{"compound": "InGa4P3Sb2", "space_group": "Imm2", "method": "GGA-PBEsol", "cell volume V (20 atoms) [Å³]": 485.5, "volume per atom [Å³]": 24.28}
{"compound": "potassium ferrite", "space_group": "Ima2, no. 46", "method": "r²SCAN", "conventional cell volume (16 atoms) [Å³]": 253.0}
{"compound": "N6SO2", "space_group": "C2/c", "method": "r2SCAN+rVV10", "volume of the conventional unit cell (144 atoms) [Å³]": 2030}
{"compound": "ordered GaP0.25As0.25Sb0.5", "space_group": "Pmm2, no. 25", "method": "LDA", "unit cell volume [Å³]": 193.6, "number of atoms in the cell": 8}